Simulation summary

CsTlCuCl$_4$ [P2$_1$/m, No. 11]; r2SCAN+U+rVV10; energy above hull: 37 meV/atom; density: 4.43 g/cm³; formation energy with spin-orbit coupling: -1.288 eV/atom
Ac$_3$NpP$_2$N$_8$ [P-3m1, No. 164]; r²SCAN; energy above hull: 0.0 meV/atom; cohesive energy: 5.66 eV/atom; density: 8.82 g/cm³; formation energy with spin-orbit coupling: -1.372 eV/atom
Sr$_2$YCu$_2$NbO$_8$ [P4/mmm, No. 123]; r²SCAN; energy above hull: 44 meV/atom; cohesive energy: 5.79 eV/atom; density: 5.83 g/cm³
Pu2Br3Cl [C2/m]; r2SCAN+U; energy above hull: 0.0 meV/atom; density: 6.23 g/cm³
CsMn(CO3)2 [P-1]; r2SCAN+U; energy above hull: 0.0 meV/atom; density: 3.61 g/cm³
In$_2$USnSe$_4$ [P2/m, No. 10]; r2SCAN+rVV10; energy above hull: 134 meV/atom; cohesive energy: 3.98 eV/atom; density: 6.48 g/cm³; formation energy with spin-orbit coupling: -0.777 eV/atom
Cs$_2$VBr$_2$Cl$_4$ [I4/mmm, No. 139]; r2SCAN+U+rVV10; energy above hull: 14 meV/atom; density: 3.78 g/cm³
Ag$_2$VF$_6$ [P2$_1$/c, No. 14]; r2SCAN+U; energy above hull: 7 meV/atom; density: 5.16 g/cm³
RaSiH$_6$ [R-3m, No. 166]; r²SCAN; energy above hull: 0.0 meV/atom; cohesive energy: 2.79 eV/atom; density: 4.51 g/cm³; formation energy with spin-orbit coupling: -0.269 eV/atom
Rb$_2$MgPd$_2$O$_6$ [C2/m, No. 12]; r²SCAN; energy above hull: 0.0 meV/atom; cohesive energy: 3.94 eV/atom; density: 5.30 g/cm³
ordered spinel Li$_2$NiGe$_3$O$_8$; r2SCAN+U; energy above hull: 0.0 meV/atom; density: 5.06 g/cm³
RbRuCl$_6$ [R-3m, No. 166]; r2SCAN+rVV10; energy above hull: 25 meV/atom; cohesive energy: 3.08 eV/atom; density: 3.14 g/cm³
LaScO$_2$Te [Cmcm, No. 63]; r²SCAN; energy above hull: 86 meV/atom; cohesive energy: 6.32 eV/atom; density: 5.78 g/cm³; formation energy with spin-orbit coupling: -3.137 eV/atom
Sm$_3$CBr$_5$ [P-1, No. 2]; r2SCAN+rVV10 (remark: 4f levels left out); energy above hull: 0.0 meV/atom; density: 5.50 g/cm³
Gd$_3$Ga$_5$O$_{12}$ garnet; r²SCAN; energy above hull: 0.0 meV/atom; cohesive energy: 5.79 eV/atom; density: 7.10 g/cm³; vs experimental value: density = 7.05 g/cm³ (garnet, from specific gravity)
SrAgTaS$_4$ [P2$_1$/m, No. 11]; r2SCAN+rVV10; energy above hull: 74 meV/atom; cohesive energy: 4.91 eV/atom; density: 4.96 g/cm³; formation energy with spin-orbit coupling: -1.226 eV/atom